Calculated properties

Within r²SCAN+rVV10, AlGeSe [P2/m] is found to have a total magnetic moment of 0.00 μB per formula unit.
NpNi4Hg [F-43m] was studied in DFT-r2SCAN, where its total magnetic moment equals 0.00 μB per formula unit.
Within r²SCANh, trirutile Ta2VO6 (remark: not the ground state) is found to have a total magnetic moment of 3.00 μB per formula unit.
CsScI3 [P63/mmc] was studied in rev-vdW-DF2, where its total magnetic moment equals 0.00 μB per formula unit.
Within HISS, Ba2LaRuS5O [I4mm] (remark: not the ground state) is found to have a total magnetic moment of 3.0 μB per formula unit.
Within DFT-r2SCAN, LaSn3Si3 [P-3] is found to have a total magnetic moment of 0.00 μB per formula unit.
Ti47VCoGe47 [Pm] was studied in DFT-r2SCAN (remark: the magnetic order is undecided), where its total magnetic moment equals 1.93 μB per formula unit.
CoPdNi [P3m1] was studied in DFT-PBE (remark: another spin order may be lower), where its total magnetic moment equals 2.72 μB per formula unit.